Calculated properties

Calculations on α-AsLiO₆U [P1̄] with r²SCAN shifted to the HSE06 gap yield a zero-frequency electronic refractive index of 1.79, an optical permittivity ε_opt of 3.21, a RI at 589 nm of 1.82, an optical anisotropy Δn in the long-wavelength limit of 0.074, a birefringence at 589 nm of 0.070 and an Abbe value of 38.
Calculations on monoclinic Cu₂Nb₈O₂₁ [C2/m] with r²SCAN shifted to the HSE06 gap yield a zero-frequency electronic refractive index of 2.52, an optical permittivity ε_opt of 6.36, a RI at 589 nm of 2.92, an optical anisotropy Δn in the long-wavelength limit of 0.167, a birefringence at 589 nm of 0.592 and an absorption threshold for vertical transitions at α = 1 μm⁻¹ of 2.18 eV.
With r²SCAN+rVV10 shifted to the HSE06 gap, we obtain for rhombohedral BiPo₂Rb [R3̄m] a zero-frequency electronic refractive index of 3.77, an optical permittivity ε_opt of 14.2, a RI at 589 nm of 4.59, an optical anisotropy Δn in the long-wavelength limit of 0.674, a birefringence at 589 nm of 0.347 and an absorption threshold for vertical transitions at α = 1 μm⁻¹ of 1.04 eV.
With r²SCAN+rVV10 shifted to the HSE06 gap, we obtain for C11H10O4 [P-1] a zero-frequency electronic refractive index of 1.76, an optical permittivity ε_opt of 3.10, a RI at 589 nm of 1.82, an optical anisotropy Δn in the long-wavelength limit of 0.193, a birefringence at 589 nm of 0.236 and an Abbe value of 16.
With r²SCAN+U+rVV10 shifted to the HSE06 gap, we obtain for monoclinic Al₂Cl₈Ni [C2/c] a zero-frequency electronic refractive index of 1.72, an optical permittivity ε_opt of 2.96, a RI at 589 nm of 1.74, an optical anisotropy Δn in the long-wavelength limit of 0.032, a birefringence at 589 nm of 0.036 and an Abbe value of 40.
With r²SCAN shifted to the HSE06 gap, we obtain for tetragonal O₆RhSr₂Zn [I4/m] a zero-frequency electronic refractive index of 3.07, an optical permittivity ε_opt of 9.42, a RI at 589 nm of 1.93, an optical anisotropy Δn in the long-wavelength limit of 0.048, a birefringence at 589 nm of 0.091 and an absorption threshold for vertical transitions at α = 1 μm⁻¹ of 1.46 eV.
With r²SCAN shifted to the HSE06 gap, we obtain for monoclinic AgO₈RbTc₂ [C2/m] a zero-frequency electronic refractive index of 2.04, an optical permittivity ε_opt of 4.16, a RI at 589 nm of 2.13, an optical anisotropy Δn in the long-wavelength limit of 0.126, a birefringence at 589 nm of 0.185 and an Abbe value of 14.
Calculations on monoclinic BiO₄Ru [P2₁/c] with r²SCAN shifted to the HSE06 gap yield a zero-frequency electronic refractive index of 3.46, an optical permittivity ε_opt of 12.0, a RI at 589 nm of 3.68, an optical anisotropy Δn in the long-wavelength limit of 0.413, a birefringence at 589 nm of 0.723 and an absorption threshold for vertical transitions at α = 1 μm⁻¹ of 1.45 eV.
With r²SCAN+rVV10 shifted to the HSE06 gap, we obtain for monoclinic Br₈H₂OsTl [C2/m] a zero-frequency electronic refractive index of 2.57, an optical permittivity ε_opt of 6.61, a RI at 589 nm of 1.83, an optical anisotropy Δn in the long-wavelength limit of 0.531, a birefringence at 589 nm of 0.930 and an absorption threshold for vertical transitions at α = 1 μm⁻¹ of 1.31 eV.
With r²SCAN+rVV10 shifted to the HSE06 gap, we obtain for C18H12N2NiS2 [P21/c] a zero-frequency electronic refractive index of 2.17, an optical permittivity ε_opt of 4.71, a RI at 589 nm of 2.49, an optical anisotropy Δn in the long-wavelength limit of 0.379, a birefringence at 589 nm of 0.504 and an absorption threshold for vertical transitions at α = 1 μm⁻¹ of 1.93 eV.
With r²SCAN shifted to the HSE06 gap, we obtain for CsNO3 [P31] a zero-frequency electronic refractive index of 1.60, an optical permittivity ε_opt of 2.57, a RI at 589 nm of 1.62, an optical anisotropy Δn in the long-wavelength limit of 0.002, a birefringence at 589 nm of 0.002 and an Abbe value of 48. In the lab, it shows a refractive index of 1.55 (hexagonal).
Calculations on triclinic Bi₄MgO₂₈P₈ [P1] with r²SCAN shifted to the HSE06 gap yield a zero-frequency electronic refractive index of 1.83, an optical permittivity ε_opt of 3.34, a RI at 589 nm of 1.82, an optical anisotropy Δn in the long-wavelength limit of 0.061, a birefringence at 589 nm of 0.099 and an absorption threshold for vertical transitions at α = 1 μm⁻¹ of 1.24 eV.